Calculated properties

- Nd3Si2O8Cl in C2/c, at 600 K: r2SCAN meta-GGA lattice thermal conductivity along the a axis within a single 100 nm grain 0.99 W m⁻¹ K⁻¹, κL ∥ b (within one 100 nm grain) 0.97 W m⁻¹ K⁻¹, lattice thermal conductivity along the c axis within a single 100 nm grain 1.3 W m⁻¹ K⁻¹
- monoclinic Sm₄N₂S₃ in #12, calculated at 300 K: r2SCAN meta-GGA lattice thermal conductivity along the a axis within a single 100 nm grain 2.7 W m⁻¹ K⁻¹, κL ∥ b (within one 100 nm grain) 7.1 W m⁻¹ K⁻¹, lattice thermal conductivity along the c axis within a single 100 nm grain 3.1 W m⁻¹ K⁻¹
- trigonal ScAgPo₂ in #164, calculated at 300 K: r2SCAN+rVV10 lattice thermal conductivity along the a axis within a single 100 nm grain 0.83 W m⁻¹ K⁻¹, κL ∥ b (within one 100 nm grain) 0.83 W m⁻¹ K⁻¹, lattice thermal conductivity along the c axis within a single 100 nm grain 0.87 W m⁻¹ K⁻¹
- monoclinic Cu₃In₃O₈ in #14, calculated at 300 K: r2SCAN meta-GGA lattice thermal conductivity along the a axis within a single 100 nm grain 5.4 W m⁻¹ K⁻¹, κL ∥ b (within one 100 nm grain) 4.2 W m⁻¹ K⁻¹, lattice thermal conductivity along the c axis within a single 100 nm grain 4.4 W m⁻¹ K⁻¹
- tetragonal RbMgP in #129, calculated at 300 K: r2SCAN+rVV10 lattice thermal conductivity along the a axis within a single 100 nm grain 3.7 W m⁻¹ K⁻¹, κL ∥ b (within one 100 nm grain) 3.7 W m⁻¹ K⁻¹, lattice thermal conductivity along the c axis within a single 100 nm grain 1.0 W m⁻¹ K⁻¹
- monoclinic Sr₂GdRuO₆ in #14, calculated at 300 K: r2SCAN meta-GGA lattice thermal conductivity along the a axis within a single 100 nm grain 2.2 W m⁻¹ K⁻¹, κL ∥ b (within one 100 nm grain) 2.2 W m⁻¹ K⁻¹, lattice thermal conductivity along the c axis within a single 100 nm grain 2.2 W m⁻¹ K⁻¹
- KNaTiO3 in C2/c, at 300 K: r2SCAN meta-GGA lattice thermal conductivity along the a axis within a single 100 nm grain 2.7 W m⁻¹ K⁻¹, κL ∥ b (within one 100 nm grain) 2.4 W m⁻¹ K⁻¹, lattice thermal conductivity along the c axis within a single 100 nm grain 5.2 W m⁻¹ K⁻¹
- trigonal scandium(III) sulfide in #164, calculated at 300 K: r2SCAN+rVV10 lattice thermal conductivity along the a axis within a single 100 nm grain 6.6 W m⁻¹ K⁻¹, κL ∥ b (within one 100 nm grain) 6.6 W m⁻¹ K⁻¹, lattice thermal conductivity along the c axis within a single 100 nm grain 0.79 W m⁻¹ K⁻¹
- monoclinic LiCaMgSiN₃ in #12, calculated at 600 K: r2SCAN meta-GGA lattice thermal conductivity along the a axis within a single 100 nm grain 3.1 W m⁻¹ K⁻¹, κL ∥ b (within one 100 nm grain) 2.6 W m⁻¹ K⁻¹, lattice thermal conductivity along the c axis within a single 100 nm grain 3.0 W m⁻¹ K⁻¹
- orthorhombic CuPtO₂ in #53, calculated at 600 K: r2SCAN meta-GGA lattice thermal conductivity along the a axis within a single 100 nm grain 12 W m⁻¹ K⁻¹, κL ∥ b (within one 100 nm grain) 8.5 W m⁻¹ K⁻¹, lattice thermal conductivity along the c axis within a single 100 nm grain 12 W m⁻¹ K⁻¹
- triclinic Sr₃Al₃N₅ in #2, calculated at 300 K: r2SCAN meta-GGA lattice thermal conductivity along the a axis within a single 100 nm grain 3.3 W m⁻¹ K⁻¹, κL ∥ b (within one 100 nm grain) 3.0 W m⁻¹ K⁻¹, lattice thermal conductivity along the c axis within a single 100 nm grain 3.5 W m⁻¹ K⁻¹
- orthorhombic vanadium(III) phosphate in #63, calculated at 300 K: r2SCAN+U lattice thermal conductivity along the a axis within a single 100 nm grain 16 W m⁻¹ K⁻¹, κL ∥ b (within one 100 nm grain) 11 W m⁻¹ K⁻¹, lattice thermal conductivity along the c axis within a single 100 nm grain 12 W m⁻¹ K⁻¹